Computed values

formula  symmetry  system  functional  remark  result
Sr8AuN4  R-3m  (01-12) surface, ending in 2 Sr over AuN2  r2SCAN+rVV10  -  E_vac − EF 2.24 eV
V2Bi4O11  No. 5  -  DFT (r2SCAN)  -  convex hull distance ΔE_hull 33 meV/atom; crystal binding energy relative to isolated atoms 4.78 eV/atom; density 7.88 g/cc; spin-orbit-corrected formation energy per atom -1.741 eV/atom
AlMoB MAB phase  No. 63  -  HSE06 + spin-orbit coupling  -  relaxation-time-normalized electrical conductivity of the undoped crystal at 300 K 200 ×10¹⁸ per Ω m s; relaxation-time-normalized electrical conductivity of the undoped crystal at 600 K 200 ×10¹⁸ per Ω m s; relaxation-time-normalized electrical conductivity of the undoped crystal at 900 K 200 ×10¹⁸ per Ω m s
InNb2Hf2  No. 139  -  DFT-PBEsol  -  DOS near EF (about ±0.2 eV) 0.872 states/eV per atom; G_Hill 54.91 GPa; E_Hill 144.5 GPa; second-order elastic constant C11 207.8 GPa; second-order elastic constant C12 85.34 GPa; second-order elastic constant C13 108.6 GPa
Fe4Co2SiGe  Pmn21  2 + 2 superlattice  DFT (r2SCAN)  -  calculated band gap 0.00 eV
BeGeSb2  I-42d  interstitial F  r2SCAN+rVV10, against HSE06's band edges  -  position of the defect's donor level below E_CBM 0.24 eV; acceptor CTL w.r.t. VBM 0.27 eV; deepest defect level measured from the nearest band edge 0.24 eV
Mg4Ni6Ge2AsO16  R3m  -  r2SCAN+U  the magnetic order is undecided  maximum atomic magnetic moment μ_max 1.68 μB; magnetization 0.03 T; magnitude of the spin polarisation P at the Fermi energy 52 %; min(E_non-FM) − EFM -22 meV per magnetic atom
AgBi3O4Cl2  Amm2  -  DFT (r2SCAN)  -  mh* along a 2.5 m₀; b-axis hole effective mass 5.1 m₀
PdF4  Fdd2  holes  HSE06 + spin-orbit coupling  The holes are so heavy that they may hop rather than move in bands, which the calculation assumes  Seebeck coefficient at 600 K and a carrier concentration of 1e+18 cm⁻³ 848 μV K⁻¹; Seebeck coefficient at 600 K and a carrier concentration of 1e+19 cm⁻³ 650 μV K⁻¹; Seebeck coefficient at 600 K and a carrier concentration of 1e+20 cm⁻³ 452 μV K⁻¹; Seebeck coefficient at 600 K and a carrier concentration of 1e+21 cm⁻³ 255 μV K⁻¹
Sn3GaPt4Ba2  No. 115  -  DFT (r2SCAN)  -  product of resistivity and electron mean free path along the least favourable axis 33.0 ×10⁻¹⁶ Ω m²
Ba2ZnS3  Pnma  (100) surface, ending in half a plane of Ba over S  r2SCAN+rVV10  -  displacement of surface barium atoms away from the middle of the slab -0.45 Å
AgPd4Te  No. 11  -  DFT (r2SCAN)  -  imaginary part of the interband dielectric function at 3 eV 10; imaginary part of the interband dielectric function at 5 eV 5.0